According to r2SCAN meta-GGA, cubic Laves phase LaMg2 has a volume of the unit cell of 680.2 Å³, a number of formula units Z of 8 and a volume per atom of 28.34 Å³.
At the DFT-LDA level, FeCoNi2 (C2/m) shows a volume of the unit cell of 81.46 Å³, a number of formula units Z of 2 and a volume per atom of 10.18 Å³.
According to DFT (PBE), Tl2VCS (P-6m2) has a volume of the unit cell (Z = 1) of 102.4 Å³.
According to HSE06 hybrid DFT, hexagonal Pr2O3 has a volume of the unit cell (5 atoms) of 79.50 Å³.
At the r2SCAN meta-GGA level, Cu2GaSiPS3 (Pmn2_1) shows a volume of the unit cell (16 atoms) of 289.8 Å³ and a volume per atom of 18.11 Å³.
At the r2SCAN meta-GGA level, KCuC2N2 (R-3m) (remark: doubtful: two programs disagree under PBEsol) shows a volume of the unit cell (hexagonal axes, 18 atoms) of 403.0 Å³ and a volume per atom of 22.39 Å³.
According to DFT (PBEsol), CdZnSSe (P3m1) has a volume of the unit cell of 93.96 Å³ and a number of atoms in the cell of 4.
At the r²SCANh level, Sr2CaWO6 (Fm-3m) shows a volume of the unit cell of 560.4 Å³ and a number of formula units Z of 4.
According to vdW-DF3-opt2, AsSBr (P-1) has a volume of the unit cell of 150.5 Å³, a number of formula units Z of 2 and a volume per atom of 25.09 Å³.
At the r2SCAN meta-GGA level, Li3NbO4 (Pmn2_1) shows a volume of the unit cell (16 atoms) of 178.4 Å³.
At the r²SCAN+rVV10 level, Au4In3Sn (Pmm2) shows a volume of the unit cell (8 atoms) of 167.9 Å³ and a volume per atom of 20.99 Å³.
At the r2SCAN meta-GGA level, ThCo3 (R-3m) shows a volume of the unit cell (hexagonal axes, Z = 3) of 204.1 Å³.
At the r²SCAN+rVV10 level, Ca2(CN2)I2 (C2/m) shows a volume of the unit cell (14 atoms) of 354.6 Å³.
At the TM level, RuIr2Ge (Fm-3m) (remark: doubtful) shows a volume of the unit cell of 229.7 Å³ and a number of formula units Z of 4.
At the r2SCAN meta-GGA level, MgHfAl (P3) shows a volume of the unit cell of 937.9 Å³ and a number of formula units Z of 16.
At the DFT (PBE) level, NaLiS2 (P3m1) shows a volume of the unit cell of 159.0 Å³ and a number of formula units Z of 2.